Computed values

Tl$_{24}$Mg$_3$ZnCl$_{32}$ (space group Pm$\bar{3}$m, no. 221) | HSEsol | unit cell volume (60 atoms) 1967 Å³
TiIrCuAl (space group F$\bar{4}$3m, no. 216) | r2SCAN | unit cell volume (16 atoms) 222.7 Å³
CuAu-type NiPt | PBEsol | volume of the conventional unit cell 25.69 Å³ | number of atoms in the cell 2
UTaO$_5$ (space group P222$_1$, no. 17) | r2SCAN | volume of the conventional unit cell (Z = 2) 196.8 Å³
AgAuSn (space group F-43m) | PET-MAD-S 1.6 (machine-learned potential) | volume of the unit cell 266.8 Å³ | number of formula units Z 4
AcPt3 (space group P63/mmc) | r2SCAN | conventional cell volume 483.4 Å³ | number of atoms in the cell 24
KCuSe (space group P6$_3$/mmc, no. 194) | vdW-DF3-opt2 | volume of the conventional unit cell (Z = 2) 143.2 Å³
Sn$_3$Ge (space group P$\bar{4}$m2, no. 115) | PET-MAD-S 1.6 (machine-learned potential) | unit cell volume 129.1 Å³ | number of formula units Z 1
AgSbBr$_6$ (space group P4$_2$/m, no. 84) | r2SCAN+rVV10 | volume of the conventional unit cell (16 atoms) 473.8 Å³
ZrSiS$_4$ (space group P2/m, no. 10) | r2SCAN+D3(BJ) | unit cell volume 123.3 Å³ | number of formula units Z 1
HfTa$_2$Fe$_3$ (space group P4/mmm, no. 123) | HSE06 (remark: doubtful) | volume of the conventional unit cell (Z = 1) 95.03 Å³
Bi2PS (space group R-3m) | r2SCAN | cell volume (hexagonal axes, Z = 3) 300.2 Å³